1. La2AlSi (Amm2): DFT (r2SCAN) computed bandgap energy 0.00 eV
2. SrCd2Sb2 (P-3m1), structure relaxed with r2SCAN+rVV10: PBEsol-1/2 computed bandgap energy 0.97 eV
3. Sr3Ga3SbSi2O14 (P321): DFT (r2SCAN) computed bandgap energy 4.38 eV
4. KTaV2O8 (Pnma): hybrid DFT (HSE06) computed bandgap energy 4.26 eV
5. NaBa2ReO6 (Fm-3m): hybrid DFT (HSE06) computed bandgap energy 3.30 eV
6. LiBiS2 (R-3m), biaxial ε∥ = -1.5%, (0001) plane: hybrid DFT (HSE06) computed bandgap energy 2.11 eV
7. Y2Ir3Ge4 (Cmce): DFT (r2SCAN) computed bandgap energy 0.00 eV
8. Y5CoTe4 (I4/m): hybrid DFT (HSE06) computed bandgap energy 0.49 eV